{"formula": "CoPtSr2Si2", "sg": "P-4m2, no. 115", "case": "-1.6% equibiaxial strain in (001)", "xc": "DFT-PBEsol", "density of states within about 0.2 eV of the Fermi level [states/eV per atom]": 0.394, "energy relative to the unstrained cell [meV/atom]": 4.675, "mean in-plane stress, positive in tension [GPa]": -2.145}
{"formula": "Y3Al4Sn2", "sg": "P-62m", "xc": "DFT-r2SCAN", "elastic constant (C11) [GPa]": 123, "elastic constant (C12) [GPa]": 51.6, "elastic constant (C13) [GPa]": 50.6, "elastic constant (C33) [GPa]": 119, "elastic constant (C44) [GPa]": 55.1}